Calculated properties

DFT (PBE) gives hexagonal tungsten carbide (space group P-6m2) a ρλ product along [001] of 27.97 10⁻¹⁶ Ω m².